Li2NiSn2 in I41/amd by r²SCAN → net magnetic moment 0.00 μB/formula unit
orthorhombic ScCrO$_4$ in #63 by r²SCAN (remark: another spin order may be lower) → net magnetic moment 1.00 μB/formula unit